{"compound": "monoclinic Pb2US4Br", "space_group": "C2/m", "method": "r2SCAN+rVV10", "separation of the two highest valence bands in the VBM spin channel [eV]": 0.03}
{"compound": "BaMg3Rh2", "space_group": "P6/mmm", "method": "r2SCAN", "zz component of the Ba electric-field-gradient tensor in its principal axis system [×10²¹ V/m²]": 30.5, "EFG asymmetry parameter η at the Ba site": 0.00, "Ba quadrupolar coupling magnitude [MHz]": 174, "position of the highest-frequency peak in the barium NQR spectrum [MHz]": 87.2, "zz component of the Mg electric-field-gradient tensor in its principal axis system [×10²¹ V/m²]": 2.23, "EFG asymmetry parameter η at the Mg site": 0.25}
{"compound": "amorphous Si0.54Al0.46O1.77", "method": "r2SCAN+rVV10", "remark": "a learned potential made the glass", "mass density [g/cc]": 2.588, "elastic modulus [GPa]": 83.7, "cation coordination number (mean)": 4.15, "mean nearest-neighbour bond distance [Å]": 1.703, "per-atom formation energy [eV atom⁻¹]": -3.02}
{"compound": "tetragonal SmTbO2Te", "space_group": "I4mm", "method": "r2SCAN", "remark": "4f levels left out", "E above hull [meV atom⁻¹]": 2, "ρ [g/cc]": 7.83, "energy of formation including the spin-orbit interaction [eV atom⁻¹]": -3.241}
{"compound": "monoclinic CrP5O15", "space_group": "P21/m", "method": "r2SCAN+U+rVV10", "atomic volume [A^3/atom]": 14}
{"compound": "tetragonal Zr5Zn4Si4", "space_group": "I4/m", "method": "r2SCAN", "bulk modulus B [GPa]": 128}
{"compound": "tetragonal W2Mn2Fe2GaAl", "space_group": "P-4m2", "method": "r2SCAN", "reflectivity at 450 nm [%]": 50, "reflectivity at 550 nm [%]": 53, "reflectivity at 633 nm [%]": 56, "reflectivity at 650 nm [%]": 56}
{"compound": "Ti3Ta2C4", "space_group": "C2/m", "method": "r2SCAN", "shortest Ti–C distance [Å]": 2.10, "shortest Ta–C distance [Å]": 2.12}